Computed values

We ran r²SCAN on Sr2Rh4ZnAs3 (P-4m2) and found that its Bader volume averaged over Sr sites is 17.1 Å³, its Bader volume averaged over Rh sites is 19.8 Å³, its Bader volume averaged over Zn sites is 13.7 Å³ and its Bader volume averaged over As sites is 19.2 Å³.
When ZrLaGe (I4/mmm, #139) is calculated with r²SCAN, the Bader volume averaged over La sites is 26.8 Å³, the Bader volume averaged over Zr sites is 20.0 Å³ and the Bader volume averaged over Ge sites is 31.2 Å³.
We ran r²SCAN on RbBe2B3O7 (Pmn21, #31) and found that its Bader volume averaged over Rb sites is 26.0 Å³, its Bader volume averaged over Be sites is 1.4 Å³, its Bader volume averaged over B sites is 1.7 Å³ and its Bader volume averaged over O sites is 16.2 Å³.
When Be3Pt2Pd (P-3m1, #164) is calculated with r²SCAN, the Bader volume averaged over Pd sites is 17.6 Å³, the Bader volume averaged over Pt sites is 21.9 Å³ and the Bader volume averaged over Be sites is 2.0 Å³.
We ran r²SCAN+U on VSnTlF6 (P1, #1) and found that its Bader volume averaged over Tl sites is 28.6 Å³, its Bader volume averaged over Sn sites is 22.9 Å³, its Bader volume averaged over V sites is 8.0 Å³ and its Bader volume averaged over F sites is 14.8 Å³.
We ran r²SCAN+rVV10 on AcCaAsTe (R3m, #160) and found that its Bader volume averaged over Ca sites is 15.0 Å³, its Bader volume averaged over Ac sites is 26.9 Å³, its Bader volume averaged over As sites is 41.1 Å³ and its Bader volume averaged over Te sites is 47.8 Å³.
When Ru4TiZr3 (Pmmm, #47) is calculated with r²SCAN, the Bader volume averaged over Zr sites is 12.8 Å³, the Bader volume averaged over Ti sites is 9.9 Å³ and the Bader volume averaged over Ru sites is 21.2 Å³.
We ran r²SCAN on TiCs2F6 (P-3m1, #164) and found that its Bader volume averaged over Cs sites is 33.2 Å³, its Bader volume averaged over Ti sites is 6.5 Å³ and its Bader volume averaged over F sites is 15.5 Å³.